Simulation summary

| crystal | symmetry | system | functional | work function [eV] |
|---|---|---|---|---|
| La1 Ni4 Si1 | #65 | (110) facet, top layer Ni, then NiSi | r²SCAN | 4.84 |